- lithium aluminum disulfide [I-42d, #122]: evGW0 from r²SCAN minimum vertical QP gap in eigenvalue-only self-consistent GW with fixed W (evGW0) 5.82 eV
- cadmium iridium selenide CdIr2Se4 [Fd-3m, #227]: evGW0 from r²SCAN minimum vertical QP gap in eigenvalue-only self-consistent GW with fixed W (evGW0) 1.60 eV
- barium tritelluride [P-42_1m, #113]: evGW0 from r²SCAN minimum vertical QP gap in eigenvalue-only self-consistent GW with fixed W (evGW0) 1.85 eV